First-principles data

C3H5N5 (P21/c) by r2SCAN+rVV10 => E above hull 299 meV per atom, atomisation energy per atom 4.45 eV atom⁻¹, theoretical density 1.65 g/cm³